{"formula": "Y3Fe4CmO12", "sg": "Pm", "xc": "r2SCAN+U", "E above hull [meV/atom]": 3, "crystallographic density D_x [g/cm^3]": 6.75, "total magnetic moment [μB per formula unit]": 7, "SOC-corrected formation energy [eV atom⁻¹]": -2.826}